Q: What does r2SCAN give for Zn2SnSiP4 (I-4)?
A: The phonon contribution to the entropy (T = 50 K) is 18.4 J/(mol K), the phonon contribution to the entropy (T = 100 K) is 61.6 J/(mol K), the phonon contribution to the entropy (T = 200 K) is 144.0 J/(mol K), the phonon contribution to the entropy (T = 298 K) is 208.0 J/(mol K), the phonon contribution to the entropy (T = 600 K) is 336.8 J/(mol K) and the phonon contribution to the entropy (T = 1000 K) is 436.8 J/(mol K).